DFT results

CsAgHfTe3 (#11), terbium at the silver position, in the growth that favours it most
functional: r2SCAN+rVV10 with HSE06 band edges
remark: further charges may be stable
midgap formation energy: 1.93 eV

RTP (RbTiO5P), chlorine replacing oxygen (ClO), 4a site at x = 0.22, y = 0.55, z = 0.68, growth conditions giving the lowest defect formation energy
functional: r2SCAN with HSE06 band edges
midgap formation energy: -0.10 eV

AgZn2AlTe4 (silver zinc aluminum telluride) (I-42m, tetragonal), silicon replacing aluminum (SiAl), under the most favorable growth conditions for the defect
functional: r2SCAN+rVV10 with HSE06 band edges
remark: further charges may be stable
midgap formation energy: 0.76 eV

MgCdGe2As4 (I-4), Al on Mg's site, in the growth that favours it most
functional: r2SCAN+rVV10 with HSE06 band edges
remark: further charges may be stable
midgap formation energy: 0.36 eV

CdS (cadmium sulfide) (P6_3mc, hexagonal), phosphorus replacing sulfur (PS), growth environment in which the defect forms most readily, lattice site 2b (1/3, 2/3, 0.96)
functional: r2SCAN+rVV10 with HSE06 band edges
midgap formation energy: 1.19 eV

HP2-SiS2, titanium replacing silicon (TiSi), crystallographic site 4e at (0.37, 0.13, 0.0), synthesis conditions most favoring the defect
functional: r2SCAN with HSE06 band edges
midgap formation energy: 0.75 eV

ordered BaSe0.8S0.2 (Immm, orthorhombic), potassium replacing barium (KBa), 2a site at x = 0, y = 0, z = 0, growth conditions giving the lowest defect formation energy
functional: r2SCAN+rVV10 with HSE06 band edges
remark: further charges may be stable
midgap formation energy: -0.14 eV

GeSi2As3 (C2/m, monoclinic), vacant germanium site (VGe), under the most favorable growth conditions for the defect
functional: r2SCAN+rVV10 with HSE06 band edges
remark: further charges may be stable
midgap formation energy: 1.90 eV

Ca3SiO (Pnma, orthorhombic), nitrogen replacing oxygen (NO), under the most favorable growth conditions for the defect
functional: r2SCAN with HSE06 band edges
remark: Its formation energy is below zero at every Fermi level, so either the crystal takes up this defect in bulk, or a competing phase that would limit it isn't listed
midgap formation energy: -0.47 eV

YCuSe2 (C2/m), interstitial Se, in the growth that favours it most
functional: r2SCAN with HSE06 band edges
remark: further charges may be stable
midgap formation energy: 2.35 eV

Ba2NdSbO6 (R-3), O vacancy, in the growth that favours it most
functional: r2SCAN with HSE06 band edges
remark: further charges may be stable
midgap formation energy: 1.56 eV

MgHgSn2As4 (I-4), Al on Sn's site, site 2b at 0 0 0.5, in the growth that favours it most
functional: r2SCAN+rVV10 with HSE06 band edges
midgap formation energy: 0.67 eV

ZnIn2SnP4 (I-42m), Li on Zn's site, in the growth that favours it most
functional: r2SCAN with HSE06 band edges
midgap formation energy: 0.51 eV

ZnSr2SbP (P2_1/m, monoclinic), antimony antisite on the phosphorus site (SbP), under the most favorable growth conditions for the defect
functional: r2SCAN+rVV10 with HSE06 band edges
midgap formation energy: 0.82 eV

Cu2AgPS4 (I-42m, tetragonal), vacant sulfur site (VS), under the most favorable growth conditions for the defect
functional: r2SCAN with HSE06 band edges
midgap formation energy: 0.93 eV

K2LiAlH6 (R-3m), Si on Al's site, site 3b at 0 0 0.5, in equilibrium with the phases into which the crystal would decompose
functional: r2SCAN with HSE06 band edges
midgap formation energy: 1.10 eV